r²SCAN+rVV10 gives amorphous In11Se89 (remark: a learned potential made the glass; this method failed its lab check; its conductivities tend to be low) a κAF at 600 K of 0.141 W/m·K.
r²SCAN+rVV10 predicts that amorphous Ta68Hf32 oxide (remark: a learned potential made the glass; this method failed its lab check; its conductivities tend to be low) has a κAF at 100 K of 0.342 W/m·K, a κAF at 150 K of 0.457 W/m·K, a κAF at 200 K of 0.544 W/m·K, a κAF at 250 K of 0.608 W/m·K, a κAF at 400 K of 0.721 W/m·K and a κAF at 500 K of 0.759 W/m·K.
r²SCAN+rVV10 gives amorphous In76Zn24 oxide (remark: a learned potential made the glass; this method failed its lab check; its conductivities tend to be low) a κAF at 600 K of 0.894 W/m·K.
r²SCAN+rVV10 predicts that amorphous Si55Zr25Ti20 oxide (remark: a learned potential made the glass; this method failed its lab check; its conductivities tend to be low) has a κAF at 100 K of 0.418 W/m·K, a κAF at 150 K of 0.574 W/m·K, a κAF at 200 K of 0.683 W/m·K, a κAF at 250 K of 0.763 W/m·K, a κAF at 400 K of 0.905 W/m·K and a κAF at 500 K of 0.956 W/m·K.
r²SCAN+rVV10 gives glassy La–Zr–Ta–O (13.9 at.% La, 10.2 at.% Zr, 9.9 at.% Ta and 66 at.% O) (remark: a learned potential made the glass; this method failed its lab check; its conductivities tend to be low) a κAF at 600 K of 0.878 W/m·K.
r²SCAN+rVV10 gives glassy Ge–Te–O (15.3 at.% Ge, 18 at.% Te and 66.7 at.% O) (remark: a learned potential made the glass; this method failed its lab check; its conductivities tend to be low) a κAF at 600 K of 0.583 W/m·K.
r²SCAN+rVV10 gives amorphous Sn41Al26In18Zn15 oxide (remark: a learned potential made the glass; this method failed its lab check; its conductivities tend to be low) a κAF at 600 K of 0.916 W/m·K.
r²SCAN+rVV10 predicts that glassy Ta–Ti–La–Nb–O (15.5 at.% Ta, 7.4 at.% Ti, 4.6 at.% La, 3.4 at.% Nb and 69 at.% O) (remark: a learned potential made the glass; this method failed its lab check; its conductivities tend to be low) has a κAF at 600 K of 0.868 W/m·K.
r²SCAN+rVV10 predicts that glassy GeAsTeSe (atomic ratio Ge:As:Te:Se = 26:28:18:28) (remark: a learned potential made the glass; this method failed its lab check; its conductivities tend to be low) has a κAF at 100 K of 0.133 W/m·K, a κAF at 150 K of 0.141 W/m·K, a κAF at 200 K of 0.144 W/m·K, a κAF at 250 K of 0.145 W/m·K, a κAF at 400 K of 0.147 W/m·K and a κAF at 500 K of 0.148 W/m·K.
r²SCAN+rVV10 predicts that glassy GeAsSeS (atomic ratio Ge:As:Se:S = 27:23:31:19) (remark: a learned potential made the glass; this method failed its lab check; its conductivities tend to be low) has a κAF at 100 K of 0.146 W/m·K, a κAF at 150 K of 0.157 W/m·K, a κAF at 200 K of 0.162 W/m·K, a κAF at 250 K of 0.165 W/m·K, a κAF at 400 K of 0.168 W/m·K and a κAF at 500 K of 0.168 W/m·K.
r²SCAN+rVV10 gives glassy Hf–Zr–Mg–Al–O (11.7 at.% Hf, 9 at.% Zr, 8.6 at.% Mg, 8.3 at.% Al and 62.4 at.% O) (remark: a learned potential made the glass; this method failed its lab check; its conductivities tend to be low) a κAF at 600 K of 1.12 W/m·K.
r²SCAN+rVV10 predicts that glassy Sn–In–Zn–Ga–O (11.5 at.% Sn, 11.1 at.% In, 9.9 at.% Zn, 7.1 at.% Ga and 60.3 at.% O) (remark: a learned potential made the glass; this method failed its lab check; its conductivities tend to be low) has a κAF at 100 K of 0.443 W/m·K, a κAF at 150 K of 0.585 W/m·K, a κAF at 200 K of 0.683 W/m·K, a κAF at 250 K of 0.751 W/m·K, a κAF at 400 K of 0.855 W/m·K and a κAF at 500 K of 0.886 W/m·K.